Computed values

PBE0 predicts that S_O-O_i in monoclinic Ga2O3 has a complex binding energy for S_O (q = 0) + O_i (q = 0) -> (S_O–O_i) (q = 0) (> 0 is attractive) of 1.44 eV and a complex binding energy for S_O (q = 0) + O_i (q = -2) -> (S_O–O_i) (q = -2) (> 0 is attractive) of -0.19 eV.